First-principles data

CuAu-ordered CuInS2 (P-4m2) / HSE06 / cell volume V (Z = 1): 86.11 Å³
Zr$_2$TiNi$_3$PdAs$_4$ (Pm) / r2SCAN / volume of the unit cell (11 atoms): 179.2 Å³
Tl$_2$Ba$_3$Fe$_3$O$_{12}$ (thallium barium iron oxide) (P1) / r2SCAN+U / volume of the conventional unit cell (Z = 1): 275.2 Å³
cotunnite-type ThS$_2$ / BEEF-vdW / unit cell volume: 274.2 Å³ / number of formula units Z: 4 / volume per atom: 22.85 Å³
ZnSnP4O12 (C2/c) / r2SCAN / cell volume V: 982.1 Å³ / number of atoms in the cell: 72
Lu$_2$Mo$_2$C$_3$ (lutetium molybdenum carbide) (C2/m) / PET-OMat-S (machine-learned potential) / volume of the unit cell: 198.7 Å³ / number of atoms in the cell: 14
Pd-Au-In compound Pd$_2$AuIn (Fm$\bar{3}$m) / PET-MAD-S 1.6 (machine-learned potential) / unit-cell volume: 267.9 Å³ / number of atoms in the cell: 16
Li$_4$H$_2$O$_2$BrCl (Pm) / vdW-DF-C09 / unit-cell volume (Z = 1): 119.2 Å³ / volume per atom: 11.92 Å³
IrSeBr (F-43m) / r2SCAN+rVV10 / volume of the unit cell: 1161 Å³ / number of atoms in the cell: 48
Ga$_2$AlSbAs$_2$ (P3m1) / WC / conventional cell volume: 152.1 Å³ / number of formula units Z: 1
NiC$_3$Bi (R$\bar{3}$m) / r2SCAN+rVV10 / cell volume V (hexagonal axes): 460.2 Å³ / number of formula units Z: 6
ZrSe2 (R-3m) / LDA / unit cell volume (hexagonal axes, Z = 3): 222.7 Å³ / volume per atom: 24.75 Å³
In$_3$Al$_2$P$_3$As$_2$ (Imm2) / MACE-MPA-0 (machine-learned potential) / cell volume: 501.9 Å³ / number of formula units Z: 2
ScAgSe$_2$ (scandium silver selenide) (R$\bar{3}$m) / PBEsol / cell volume V (hexagonal axes): 253.0 Å³ / number of formula units Z: 3
SnSeS$_4$ (P2/m) / LDA / volume of the conventional unit cell: 124.7 Å³ / number of formula units Z: 1
BaPt2AsSb (P21/m) / MACE-MPA-0 (machine-learned potential) / volume of the unit cell: 233.9 Å³ / number of atoms in the cell: 10